Simulation summary

At the DFT (r2SCAN) level, CrRh4 [I4/m] shows a L* value of 89, an a* coordinate in CIELAB color space of 1, a CIELAB b* (+ yellow, − blue) of 1 and a metric chroma C*_ab of 2.
According to r2SCAN+rVV10, ZnAu2GeTe4 [I-42m, no. 121] (remark: has imaginary modes; without LO-TO splitting) has a maximum zone-center phonon frequency (no LO-TO splitting) of 213 cm-1.
According to hybrid DFT (HSE06), RhAuCd2In2 [P4/mmm] (4 + 4 superlattice) has an average DOS within approximately ±0.4 eV of the Fermi level of 0.360 states/eV per atom.
At the DFT (r2SCAN) level, Co5Ge3 [Cmmm, no. 65] shows a magnetization M of 0.00 μ_B/atom.